r²SCAN with HSE06 band edges predicts that a N dopant on an O site (N<sub>O</sub>) in scheelite-type calcium molybdate (growth conditions giving the lowest defect formation energy) (remark: further charges may be stable) has a formation energy (E<sub>F</sub> = E<sub>g</sub>/2) of 2.52 eV. DFT-r2SCAN predicts that the hafnium tungsten nitride HfWN<sub>3</sub> (C2/m, No. 12) (without spin polarization) has a formation energy of -1.03 eV/atom. DFT-r2SCAN gives Ti2Co2Ir2ZnAl (P-4m2) a formation energy of -0.73 eV/atom. DFT-r2SCAN predicts that AgBiO(AsO<sub>4</sub>) (C2/c, No. 15) has a total DOS at the Fermi energy calculated with SOC of 0.17 per eV per atom. DFT (LDA) predicts that CaRhBi2 (P4/nmm) has a volume per atom of 23.8 A^3/atom. DFT-r2SCAN predicts that NiSi<sub>3</sub>P<sub>2</sub> (P1, No. 1) has an elastic tensor component C<sub>45</sub> of -9.3 GPa, an elastic tensor component C<sub>46</sub> of -19.2 GPa and an elastic tensor component C<sub>56</sub> of 3.5 GPa. r²SCAN+rVV10 predicts that the cobalt platinum selenide Co<sub>5</sub>PtSe<sub>12</sub> (C2/m, No. 12) has a total DOS at the Fermi energy calculated with SOC of 0.56 per eV per atom. AMSET (on r²SCAN's bands) predicts that BaAs2O6 (P-31m) (wavelength: 193, thickness: 2000, diameter: 80, bias: 5, gap: HSE06, bands: semilocal) has a photodiode electron mobility μ<sub>n</sub> of 29.8 cm² V⁻¹ s⁻¹ and a μ<sub>h</sub> (photodiode) of 1.4 cm² V⁻¹ s⁻¹. DFT-HSE06 gives an Al dopant on a Zr site (Al<sub>Zr</sub>) in Na<sub>2</sub>CaZrSi<sub>2</sub>O<sub>7</sub>F<sub>2</sub> (P2<sub>1</sub>/c, No. 14) (remark: further charges may be stable) a (0/-) acceptor level above the valence band of 1.02 eV and a (0/-) acceptor level below the conduction band of 5.72 eV. r²SCAN+rVV10 gives SrPo (Fm-3m) (at 300 K) a median MFP of heat-carrying phonons of 33 nm, a median heat-carrier speed of 1.5 km/s and a median lifetime of heat-carrying phonons of 20 ps. DFT-r2SCAN predicts that potassium pentafluorobismuthate(III) (Pnma, No. 62) has an average on-site IFC (K) of 44 N/m, an average on-site IFC (Bi) of 247 N/m and an average on-site IFC (F) of 68 N/m. r²SCAN+rVV10 gives the neutral Si vacancy (V<sub>Si</sub>) in stannite Cu<sub>2</sub>ZnSiTe<sub>4</sub> (I-42m, No. 121) a change in net spin moment caused by a single vacancy of 0.00 μ_B. r²SCAN+rVV10 predicts that KAtBr<sub>2</sub> (R-3m, No. 166) has an energy above the hull (EAH) of 58 meV per atom, a ρ of 3.67 g/cm^3 and a spin-orbit-corrected formation energy per atom of -1.040 eV/atom. HSE06+SOC gives NbSe2Br2 (C2/m) a S (undoped, highest-σ direction, 900 K) of -1056 μV/K, a Seebeck coefficient S of the undoped material at 900 K along the axis of second-highest conductivity of 578 μV/K and a Seebeck coefficient α without doping (third most conductive axis, T = 900 K) of 526 μV/K. DFT-r2SCAN predicts that the zirconium titanium nitride ZrTi<sub>5</sub>N<sub>4</sub> (C2/m, No. 12) has a spectral reflectance R(λ) at 450 nm of 50 %, a spectral reflectance R(λ) at 550 nm of 53 %, a spectral reflectance R(λ) at 633 nm of 57 % and a spectral reflectance R(λ) at 650 nm of 58 %. DFT-r2SCAN predicts that the zirconium cobalt germanide ZrCo<sub>3</sub>Ge<sub>2</sub> (C2/m, No. 12) has a number of electrons in occupied 4d states per Zr atom of 3.1, a DOS-weighted average of E − E<sub>F</sub> over occupied Zr 4d states of -2.50 eV, a number of electrons in occupied 3d states per Co atom of 7.9, a DOS-weighted average of E − E<sub>F</sub> over occupied Co 3d states of -2.07 eV, a number of electrons in occupied 4s states per Ge atom of 1.4 and a DOS-weighted average of E − E<sub>F</sub> over occupied Ge 4s states of -9.64 eV. r²SCAN+rVV10 gives a film of spinel Ag<sub>2</sub>MoO<sub>4</sub>(111) on rhombohedral NaLuS<sub>2</sub>(0001) a work of separation of 1.53 J/m2, a shortest interatomic distance across the interface of 2.30 Å and a dipole-induced potential shift at the interface of 2.68 eV. DFT-r2SCAN predicts that Ti<sub>3</sub>Nb<sub>3</sub>GeSi<sub>2</sub> (P-62m, No. 189) has a L* value of 81, a CIE 1976 a* coordinate of -3, a b* coordinate in CIELAB colour space of 16 and a colour coordinate C* (CIELAB) of 17. DFT-r2SCAN gives CaLi2Zn2 (I4/mmm) a ρ of 3.031 g/cm^3, a mean nearest-neighbor separation of 2.695 Å, a unit-cell parameter a of 4.650 Å, a c-axis lattice parameter of 9.359 Å and a mean distance d<sub>avg</sub> of the 5 nearest atoms from the Li site of 2.558 Å. DFT-HSE06 gives the (110) surface of BaSiO3 (C2/c) (ending in half a plane of Ba over O, O, Ba and Si, from the bulk band edges) an E<sub>vac</sub> − E<sub>VBM</sub> of 6.47 eV. r²SCAN+rVV10 predicts that CsAgPSe3 (P21/c) (at 300 K) has a 50% thermal conductivity accumulation frequency of 18 cm-1 and a 90% thermal conductivity accumulation frequency of 82 cm-1. DFT-r2SCAN predicts that BeGeSb<sub>2</sub> (I-42d, No. 122) has an isotropic shear modulus μ (Hill approximation) of 41.23 GPa, an aggregate Young's modulus Y (VRH) of 100.1 GPa, a stiffness matrix element C11 of 98.84 GPa, a stiffness matrix element C12 of 39.20 GPa and a stiffness matrix element C13 of 37.00 GPa. r²SCAN+rVV10 predicts that C<sub>20</sub>H<sub>26</sub>N<sub>4</sub>O<sub>6</sub> (P-1, No. 2) has a number of electrons in occupied 2p states per C atom of 2.7, a carbon 2p band centre (filled states only, valence band top at zero) of -4.58 eV, a number of electrons in occupied 1s states per H atom of 0.7, a hydrogen 1s band centre (filled states only, valence band top at zero) of -5.23 eV, a number of electrons in occupied 2p states per O atom of 4.7 and an oxygen 2p band centre (filled states only, valence band top at zero) of -3.03 eV. DFT-HSE06 predicts that (O<sub>2</sub>)Mn<sub>2</sub>F<sub>9</sub> (C2/c, No. 15) has a calculated energy gap of 2.55 eV.